Calculated properties

When Y2Cu7Ga3 [P2/m] is calculated with r2SCAN, the absorption cross section per unit volume of a small sphere in water from 400 to 700 nm is 24 μm²/μm³ and the absorption cross section per unit volume of a small sphere in water from 700 to 1350 nm is 4.7 μm²/μm³.

When LaScRh [P4/nmm] is calculated with r2SCAN, the N(E_F) is 1.14 per eV per atom.

We ran r2SCAN+rVV10 with HSE06 band edges on a Mg_Pr center in tetragonal PrOBr [P4/nmm] and found that its free-to-bound emission linewidth at 300 K (electron capture in charge state 0) is 0.63 eV.

When cubic potassium sodium protactinium oxide KNa3Pa4O12 [Im-3] is calculated with r2SCAN, the average net Bader charge per K atom is 0.84 e, the average net Bader charge per Na atom is 0.89 e, the average net Bader charge per Pa atom is 2.96 e and the average net Bader charge per O atom is -1.28 e.

We ran r2SCAN on rhombohedral Ca3Au2 intermetallic [R-3] and found that its elastic constant C11 is 63.0 GPa, its elastic constant C12 is 28.7 GPa, its elastic constant C13 is 30.1 GPa, its elastic constant C33 is 69.9 GPa, its elastic constant C44 is 14.3 GPa and its elastic constant C14 is -2.4 GPa.

We ran vdW-DF3-opt1 on AgAu2Al [Cm] (on the lattice of MgAu2Al) and found that its density of states N(E) averaged over approximately E_F ± 0.2 eV is 0.307 states/eV per atom and its mean magnitude of the group velocity on the Fermi surface is 9.717 10⁵ m/s.

We ran r2SCAN on monoclinic Ti3Ni2Rh2 intermetallic [C2/m] and found that its EFG V_zz (Ni) is -1.26 ×10²¹ V/m², its nickel electric field gradient (EFG) asymmetry parameter is 0.82, its Ni quadrupolar coupling constant C_Q (absolute value) is 4.94 MHz, its highest-frequency Ni NQR line is 2.74 MHz, its EFG V_zz (Rh) is -8.40 ×10²¹ V/m² and its rhodium electric field gradient (EFG) asymmetry parameter is 0.47.

When the (010) surface of La2ScTiO6 [P21/c] (5.7 Å film) is calculated with r2SCAN, the VBM depth below vacuum is 2.91 eV.

We ran PBEsol on rhombohedral NiAuAg2 intermetallic [R3m] and found that its lowest ω_opt(Γ) (< 0 if imaginary) is 53.83 cm⁻¹.

When Hf4AgSi4 [C2/m] is calculated with r2SCAN, the N(E_F) is 0.33 per eV per atom.

When rhombohedral NaIO3 [R3c] is calculated with G0W0 with spin-orbit coupling, the calculated band gap E_g is 4.92 eV.

When HgCdTe2 [Cm] is calculated with r2SCAN + SOC (remark: The undoped crystal's own electrons and holes change the coefficient by 10 μV/K or more up to 10¹⁸ per cm³ at 300 K, up to 10¹⁹ at 600 K and up to 10²⁰ at 900 K, and the second set's often at heavier doping and lower temperature too. Those values, of which some even have their sign reversed, hang on the gap, and on giving electrons and holes the same relaxation time. r2SCAN usually makes a gap too narrow. HSE06 gives these bands a gap of 0.45 eV), the intrinsic electrical conductivity in the most conductive direction divided by the relaxation time at 300 K is 0.095 ×10¹⁸ per Ω m s, the intrinsic electrical conductivity in the most conductive direction divided by the relaxation time at 600 K is 0.59 ×10¹⁸ per Ω m s, the intrinsic electrical conductivity in the most conductive direction divided by the relaxation time at 900 K is 1.4 ×10¹⁸ per Ω m s, the σ/τ (no doping, second principal direction, T = 300 K) is 0.094 ×10¹⁸ per Ω m s, the σ/τ (no doping, second principal direction, T = 600 K) is 0.58 ×10¹⁸ per Ω m s and the σ/τ (no doping, second principal direction, T = 900 K) is 1.3 ×10¹⁸ per Ω m s.

We ran r2SCAN+rVV10 on monoclinic HgCs2IBr3 [P21/m] and found that its per-atom electron population of the occupied Cs(5p) states is 6.0, its normalized first moment of the occupied Cs 5p projected density of states about the VBM is -6.91 eV, its per-atom electron population of the occupied Hg(5d) states is 10, its normalized first moment of the occupied Hg 5d projected density of states about the VBM is -5.70 eV, its per-atom electron population of the occupied I(5p) states is 5.5 and its normalized first moment of the occupied I 5p projected density of states about the VBM is -0.88 eV.

When NaC3H2O3N3·H2O [P-1] is calculated with r2SCAN+rVV10 shifted to the HSE06 gap, the direct optical absorption onset E_onset at 1 μm⁻¹ is 6.17 eV, the calculated E_onset − E_g is 0.00 eV, the direct optical absorption onset E_onset at 10 μm⁻¹ is 6.19 eV, the optical absorption coefficient for vertical transitions at a wavelength of 589 nm is 0.00 per μm and the photovoltaic efficiency limit of a 0.5 μm film from direct optical transitions is 0.0 %.

We ran HSE06 + SOC on the In0.1875Ga0.8125As0.25P0.75/In0.0625Al0.3125Ga0.625P interface grown on GaP(001) and found that its conduction band discontinuity ΔE_c (positive if higher in In0.0625Al0.3125Ga0.625P) is -0.148 eV, its valence band discontinuity ΔE_v (positive if higher in In0.1875Ga0.8125As0.25P0.75) is 0.454 eV, its calculated bandgap of In0.1875Ga0.8125As0.25P0.75 is 1.860 eV and its calculated bandgap of In0.0625Al0.3125Ga0.625P is 2.166 eV.

When C3H6ClN3O4 [Cmc21] is calculated with r2SCAN+rVV10, the formation energy per atom is -0.24 eV atom⁻¹.